Simulation summary

Compound & Space group & Method & ε$_{static}$ (polaron model input) \\
\hline
Li2ZrN2 & P-3m1 & r²SCAN & 36.1 \\